Computed values

Y5Ag2In in I4/mcm, tetragonal
functional: r2SCAN
hydrostatic bulk modulus: 55.6 GPa

ZnIr2Te4 in Fd-3m
functional: r²SCAN+rVV10
hydrostatic bulk modulus: 86.1 GPa

SbSeF in P3m1
functional: r²SCAN+rVV10
hydrostatic bulk modulus: 27.0 GPa

Ba6AgO2 in C2/c, monoclinic
functional: r²SCAN+rVV10
hydrostatic bulk modulus: 12.7 GPa

Li2ZrF6 in C2/c
functional: r2SCAN
hydrostatic bulk modulus: 72.7 GPa